Within r²SCAN+rVV10, Si19.2P8.8Al4.6O67.4 glass (remark: a learned potential made the glass) is found to have a phonon heat capacity Cv(100 K) in the harmonic approximation of 0.266 J/(g K), a phonon heat capacity Cv(150 K) in the harmonic approximation of 0.414 J/(g K), a phonon heat capacity Cv(200 K) in the harmonic approximation of 0.540 J/(g K), a phonon heat capacity Cv(250 K) in the harmonic approximation of 0.646 J/(g K), a phonon heat capacity Cv(300 K) in the harmonic approximation of 0.735 J/(g K) and a phonon heat capacity Cv(400 K) in the harmonic approximation of 0.871 J/(g K).

Within DFT (r2SCAN), CaAl3Si (I4mm) is found to have a bare plasma frequency ωpl of 5.58 eV, a root-mean-square Fermi velocity of 7.46 ×10⁵ m/s, an electrical resistivity times electron MFP of 13.1 ×10⁻¹⁶ Ω m², a smallest intraband plasma frequency of 3.57 eV, a ħω_p (max) of 6.35 eV and a resistivity × MFP along the best axis of 10.6 ×10⁻¹⁶ Ω m².

AlAsSb (93.75% Sb)/GaAsSb (93.75% Sb), coherently strained to (110)-oriented GaSb was studied in HSE06 + SOC, where its barrier height for electrons going from the first layer to the second layer equals -0.544 eV, its barrier height for holes going from the first layer to the second layer equals -0.456 eV, its theoretical bandgap of the first layer equals 1.481 eV and its theoretical bandgap of the second layer equals 0.481 eV.

Within r²SCAN+U, SrFeP2O7 (P2_1/c) is found to have a formation enthalpy of -2.69 eV atom⁻¹.